DFT results

| Formula | Method | Remark | Result |
|---|---|---|---|
| film of Tl(0001) on Li2CO3(001) | r2SCAN+rVV10 | this method failed a lab check: a work of adhesion's change between two substrates | work of separation W_sep 0.30 J m-2; work of adhesion Wad (at most 2γ_metal) 0.30 J m-2; Young contact angle θY 111 deg |
| P6_3/mmc InSe(0001) on C2/c PrNbO4(22-1) | r2SCAN+rVV10 | - | work of separation W_sep 0.38 J m-2; smallest cross-interface atomic separation 2.80 angstrom; interface dipole potential -0.18 eV |
| Pnma CaZrO3(010) on Fm-3m SrO(100) | r2SCAN+rVV10 | - | work of separation W_sep 1.03 J m-2; smallest cross-interface atomic separation 2.23 angstrom; interface dipole potential 2.17 eV |
| Fm-3m TiN(100) on Pnnm FeAs2(101) | r2SCAN+rVV10 | this method failed a lab check: work of separation | work of separation W_sep 1.66 J m-2 |
| I-42d CdSnAs2(110) on F-43m BeS(110) | r2SCAN+rVV10 | - | work of separation W_sep 0.28 J m-2; smallest cross-interface atomic separation 2.33 angstrom; interface dipole potential -0.50 eV |
| P6_3/mmc Tc(10-11) on Pnma GdScO3(110) | r2SCAN+rVV10 | this method failed a lab check: work of separation | work of separation W_sep 1.89 J m-2 |
| Fm-3m Co(110) on F-43m ZnTe(110) | r2SCAN+rVV10 | this method failed a lab check: work of separation | work of separation W_sep 1.96 J m-2 |
| Pm-3m SrHg(100) on P2_1/c HfO2(111) | r2SCAN+rVV10 | this method failed a lab check: work of separation | work of separation W_sep 0.90 J m-2 |
| Fm-3m CdF2(110) on P2_12_12_1 BaSiO3(001) | r2SCAN+rVV10 | - | work of separation W_sep 1.18 J m-2; smallest cross-interface atomic separation 2.16 angstrom; interface dipole potential 0.606 eV |
| F-43m ZnTe(111)A on P-3m1 Ag2BaS2(0001), coincidence cell 2 | r2SCAN+rVV10 | - | work of separation W_sep 0.771 J m-2; smallest cross-interface atomic separation 2.38 angstrom; interface dipole potential 0.351 eV |
| P6_3/mmc La(0001) on C2/c Ta2O5(110) | r2SCAN+rVV10 | this method failed a lab check: work of separation | work of separation W_sep 2.48 J m-2 |
| F-43m GaN(110) on Fd-3m MgAl2O4(110) | r2SCAN+rVV10 | - | work of separation W_sep 1.81 J m-2; smallest cross-interface atomic separation 1.84 angstrom; interface dipole potential 0.644 eV |